Calculated properties

Ag6V2F9 in C2/c, #15 by r2SCAN+U (remark: the magnetic order is undecided) → net magnetic moment 3.84 μB per formula unit
TiICl2 in P-1, #2 by r2SCAN+U+rVV10 → net magnetic moment 1.0 μB per formula unit
Zr8C3N2 in C2/m, #12 by r2SCAN → net magnetic moment 0.00 μB per formula unit
ZrTa3C4 in C2/m, #12 by r2SCAN → net magnetic moment 0.00 μB per formula unit
KGe2V3O9 in P63/mmc, #194 by r2SCAN+U → net magnetic moment 0.00 μB per formula unit
YHgPb in P-62m, #189 by r2SCAN → net magnetic moment 0.00 μB per formula unit
Pt3Cd7 in Imm2, #44 by r2SCAN → net magnetic moment 0.00 μB per formula unit
PdSnSb in F-43m, #216 by r2SCAN → net magnetic moment 0.00 μB per formula unit
NbMnB4 in Pmmm by LDA → net magnetic moment 0.00 μB per formula unit
β-tellurium monoiodide by r2SCAN+rVV10 → net magnetic moment 0.00 μB per formula unit
CeH2Cl in P-3m1, #164 by r2SCAN+rVV10 → net magnetic moment 1.0 μB per formula unit
ScGaO3 in C2/m, #12 by r2SCAN → net magnetic moment 0.00 μB per formula unit
Dy3AlS6 in Cmc21 by r2SCAN (remark: 4f moments left out) → net magnetic moment 0.00 μB per formula unit
Heusler Co2MnSi by HSE06+D3 → net magnetic moment 5.02 μB per formula unit
ZnInPTe in P3m1 by r2SCAN+rVV10 → net magnetic moment 0.00 μB per formula unit
TaIn3 in I4/mmm, #139 by r2SCAN → net magnetic moment 0.00 μB per formula unit
TaW2CoB3 in Cmcm, #63 by r2SCAN (remark: the magnetic order is undecided) → net magnetic moment 0.54 μB per formula unit
ZnCoO2 in P3m1, #156 by r2SCAN+rVV10 → net magnetic moment 0.00 μB per formula unit
WPt2Co in Cmcm, #63 by LDA → net magnetic moment 0.26 μB per formula unit
MgMnPtO6 in P-31c, #163 by r2SCAN → net magnetic moment 1.00 μB per formula unit
α-tantalum hemicarbide by r2SCAN → net magnetic moment 0.00 μB per formula unit
MnFe4Co2Ni in I4/mmm, #139 by r2SCAN (remark: another spin order may be lower) → net magnetic moment 18.95 μB per formula unit
Ni3AuCu2 in P6/mmm, #191 by LDA+SOC (remark: doubtful; another spin order may be lower) → net magnetic moment 0.94 μB per formula unit
Sb2TeSe2 in P-3m1 by r2SCAN+rVV10 → net magnetic moment 0.00 μB per formula unit
LiMn6Ag2F18 in P321, #150 by PBE+U (remark: another spin order may be lower) → net magnetic moment 27.0 μB per formula unit
Sn2SiS4 in Pnma by r2SCAN → net magnetic moment 0.00 μB per formula unit
Sr2Fe2OS2Cl2 in I4/mmm, #139 by v2-sregTM (remark: another spin order may be lower) → net magnetic moment 7.95 μB per formula unit
jimboite (Mn3B2O6) by r2SCAN → net magnetic moment 0.00 μB per formula unit
La2PdSb2 in P-6m2, #187 by r2SCAN+rVV10 → net magnetic moment 0.00 μB per formula unit
VCo3 in P63/mmc by r2SCAN+rVV10 → net magnetic moment 1.9 μB per formula unit
Mn5Fe2Ni3 in P4/mmm by LDA (remark: another spin order may be lower) → net magnetic moment 18.53 μB per formula unit
MgCd3Se4 in P-43m, #215 by r2SCAN+rVV10 → net magnetic moment 0.00 μB per formula unit